{"formula": "Co4CuHf8Rh3", "sg": "I4/mmm", "xc": "PET-OMat-S (machine-learned potential)", "cell volume V [Å³]": 528.5, "number of formula units Z": 2}
{"formula": "Ag3AsS4", "sg": "I-42m", "xc": "hybrid DFT (HSE06)", "unit cell volume (Z = 2) [Å³]": 369.8}